{"compound": "CuAuTe2", "space_group": "#122", "method": "r²SCAN+rVV10", "bandgap calculated with spin–orbit coupling (SOC) [eV]": 0.00}
{"compound": "Mg5Au4Al4", "space_group": "I4/m", "method": "r²SCAN", "bandgap calculated with spin–orbit coupling (SOC) [eV]": 0.00}
{"compound": "V5WMo2", "space_group": "#55", "method": "r²SCAN", "bandgap calculated with spin–orbit coupling (SOC) [eV]": 0.00}
{"compound": "CuMgSbSe3", "space_group": "#11", "method": "r²SCAN", "bandgap calculated with spin–orbit coupling (SOC) [eV]": 0.00}
{"compound": "Ca0.25Ba0.75F2", "space_group": "Pnma", "system": "random alloy", "method": "HSE", "bandgap calculated with spin–orbit coupling (SOC) [eV]": 8.91}
{"compound": "Zn0.111Mg0.889Se", "space_group": "#216", "system": "disordered solid solution", "method": "HSE", "bandgap calculated with spin–orbit coupling (SOC) [eV]": 3.37, "theoretical Eg bowing factor [eV]": 0.50}
{"compound": "Tl6SeS2", "space_group": "#12", "method": "r²SCAN+rVV10", "bandgap calculated with spin–orbit coupling (SOC) [eV]": 0.00}
{"compound": "Sr1.1Ba1.9V2O8", "space_group": "R-3m", "system": "random alloy", "method": "HSE", "bandgap calculated with spin–orbit coupling (SOC) [eV]": 5.33, "theoretical minimum direct band gap [eV]": 5.57, "theoretical Eg bowing factor [eV]": 0.07}
{"compound": "HfTa2Fe3", "space_group": "#123", "method": "r²SCAN", "bandgap calculated with spin–orbit coupling (SOC) [eV]": 0.00}
{"compound": "Zr3IrC", "space_group": "#63", "method": "r²SCAN", "bandgap calculated with spin–orbit coupling (SOC) [eV]": 0.00}
{"compound": "Ga0.889In0.111Sb", "space_group": "F-43m", "system": "random alloy", "method": "HSE", "bandgap calculated with spin–orbit coupling (SOC) [eV]": 0.55, "theoretical Eg bowing factor [eV]": 0.52}
{"compound": "CuIn0.75B0.25S2", "space_group": "I-42d", "system": "random alloy", "method": "HSE", "bandgap calculated with spin–orbit coupling (SOC) [eV]": 1.58}